First-principles data

| crystal | space group | functional | remark | result |
|---|---|---|---|---|
| rhombohedral IrCo2NiGa4 intermetallic | R-3m | DFT (r2SCAN) | - | conventional cell volume (hexagonal axes) 299.7 Å³; number of atoms in the cell 24 |
| orthorhombic SbNO2F6 | Cmmm | r2SCAN+D3(BJ) | doubtful: two programs disagree under rev-vdW-DF2 | conventional cell volume (20 atoms) 258.2 Å³ |
| Cu | Fm-3m | DFT (LDA) | - | conventional cell volume 43.52 Å³; number of atoms in the cell 4 |
| trigonal lanthanum nickel aluminum oxide La3NiAl2O9 | P-3m1 | r2SCAN+U | - | conventional cell volume (Z = 1) 165.3 Å³ |
| Ca2CuWO6 | C2/m | DFT-PBEsol | - | conventional cell volume (20 atoms) 236.8 Å³ |
| tetragonal MnAg4ZnAl2 intermetallic | P4/mmm | DFT-PBEsol | - | conventional cell volume 124.0 Å³; number of formula units Z 1; volume per atom 15.51 Å³ |
| orthorhombic Ta4CuIrAl4 intermetallic | Amm2 | PET-OMat-S (machine-learned potential) | - | conventional cell volume 318.0 Å³; number of formula units Z 2 |
| orthorhombic magnesium zinc oxide Mg2ZnO3 | Immm | WC | - | conventional cell volume 114.0 Å³; number of atoms in the cell 12 |
| rhombohedral Zr2ZnGa3 intermetallic | R-3m | vdW-DF2 | - | conventional cell volume (hexagonal axes) 332.3 Å³; number of formula units Z 3; volume per atom 18.46 Å³ |
| rhombohedral strontium silver lead chloride SrAg2PbCl6 | R-3 | r2SCAN+rVV10 | - | conventional cell volume (hexagonal axes) 851.7 Å³; number of formula units Z 3 |
| KAg3Se2 | C2/m | DFT-PBEsol | - | conventional cell volume (24 atoms) 553.8 Å³ |
| CuHf3N4 | Pm-3m | DFT-PBEsol | - | conventional cell volume 88.27 Å³; number of atoms in the cell 8; volume per atom 11.03 Å³ |
| Ti3Zn | Pm-3m | DFT (r2SCAN) | - | conventional cell volume 64.52 Å³; number of atoms in the cell 4 |
| orthorhombic tantalum chromium niobium carbide Ta2Cr3NbC6 | Pmmm | PET-OMat-S (machine-learned potential) | - | conventional cell volume 123.6 Å³; number of formula units Z 1 |
| rhombohedral plutonium molybdenum oxide Pu4MoO10 | R-3m | DFT (r2SCAN) | - | conventional cell volume (hexagonal axes, Z = 3) 562.0 Å³ |
| Ga3AlN2P2 | Cm | PET-MAD-S 1.6 (machine-learned potential) | - | conventional cell volume 248.8 Å³; number of formula units Z 2 |